At the PET-OMAD-S (machine-learned potential) level, ScZrRhCu (F-43m) (+0.75% biaxial strain in the (001) plane) shows a wavenumber of the lowest-lying optical phonon at the Brillouin zone centre (negative if imaginary) of 71.23 cm⁻¹.

At the PET-OMat-S (machine-learned potential) level, SiSn (R3̄m, No. 166) shows a wavenumber of the lowest-lying optical phonon at the Brillouin zone centre (negative if imaginary) of -29.80 cm⁻¹.

At the r2SCAN level, In2Ga3Al2As7 (R3m) shows a wavenumber of the lowest-lying optical phonon at the Brillouin zone centre (negative if imaginary) of 31.72 cm⁻¹, an average κ_L at room temperature of 16.91 W m⁻¹ K⁻¹, a κ_ph(300 K) perpendicular to the c axis of 20.22 W m⁻¹ K⁻¹, a c-axis lattice thermal conductivity at room temperature of 10.28 W m⁻¹ K⁻¹ and a lattice thermal conductivity (κ_xx + κ_yy + κ_zz)/3 at room temperature with one isotope per element of 17.07 W m⁻¹ K⁻¹.

At the PET-MAD-S 1.6 (machine-learned potential) level, Cd₄HgS₃Se₂ (Imm2, No. 44) shows a wavenumber of the lowest-lying optical phonon at the Brillouin zone centre (negative if imaginary) of 23.37 cm⁻¹.

According to MACE-MPA-0 (machine-learned potential), LaGaSe₂ (P2₁, No. 4) (+3% (001) biaxial strain) has a wavenumber of the lowest-lying optical phonon at the Brillouin zone centre (negative if imaginary) of 48.85 cm⁻¹.

According to PBEsol, ScAl3N4 (Amm2) (+1% biaxial strain in the (010) plane) has a wavenumber of the lowest-lying optical phonon at the Brillouin zone centre (negative if imaginary) of 171.4 cm⁻¹, an average κ_L at room temperature of 76.48 W m⁻¹ K⁻¹ and a lattice thermal conductivity (κ_xx + κ_yy + κ_zz)/3 at room temperature with one isotope per element of 76.54 W m⁻¹ K⁻¹.

At the SevenNet-0 (machine-learned potential) level, MoTi₄N₅ (I4/mmm, No. 139) shows a wavenumber of the lowest-lying optical phonon at the Brillouin zone centre (negative if imaginary) of 52.80 cm⁻¹.

According to r2SCAN, Cs2KYCl6 (Fm-3m) has a wavenumber of the lowest-lying optical phonon at the Brillouin zone centre (negative if imaginary) of -40.01 cm⁻¹, an average high-frequency dielectric constant of 2.486, a n_avg (long-wavelength limit, mean over directions) of 1.577 and a birefringence n_∥ − n_⊥ relative to the optic axis of 0.000.

According to PBEsol, Sr₂Cr₃As₂O₂ (I4̄m2, No. 119) (-2% (001) biaxial strain) has a wavenumber of the lowest-lying optical phonon at the Brillouin zone centre (negative if imaginary) of 47.66 cm⁻¹.

According to PET-MAD-S 1.6 (machine-learned potential), In4GeBi2S (I-42m) (on the lattice of In4GeSb2S) has a wavenumber of the lowest-lying optical phonon at the Brillouin zone centre (negative if imaginary) of 32.68 cm⁻¹.

According to PBEsol, Hf3NbC2Si2 (P3m1) has a wavenumber of the lowest-lying optical phonon at the Brillouin zone centre (negative if imaginary) of 71.99 cm⁻¹, an e-ph resistivity at room temperature (I ∥ ab) of 30.89 μΩ-cm, a phonon contribution to the c-axis resistivity at room temperature of 46.44 μΩ-cm, an electron-phonon coupling parameter of 0.595 and an electron mean free path at room temperature of 4.442 nm.

At the PBEsol level, CoBiS (Pmn21) shows a wavenumber of the lowest-lying optical phonon at the Brillouin zone centre (negative if imaginary) of 85.34 cm⁻¹.

At the PET-OMat-S (machine-learned potential) level, HfTiCu (I4mm, No. 107) (+3% axial strain in the [100] direction) shows a wavenumber of the lowest-lying optical phonon at the Brillouin zone centre (negative if imaginary) of 131.5 cm⁻¹.

At the HSE06 level, RaCaSe₂ (R3̄m, No. 166) shows a wavenumber of the lowest-lying optical phonon at the Brillouin zone centre (negative if imaginary) of 79.75 cm⁻¹.

At the HSE06 level, WZnAl2 (I-4m2) (+1% biaxial strain in the (001) plane) shows a wavenumber of the lowest-lying optical phonon at the Brillouin zone centre (negative if imaginary) of 141.9 cm⁻¹.

According to SevenNet-0 (machine-learned potential), Mg₃HgO₄ (P4/nmm, No. 129) has a wavenumber of the lowest-lying optical phonon at the Brillouin zone centre (negative if imaginary) of -158.6 cm⁻¹.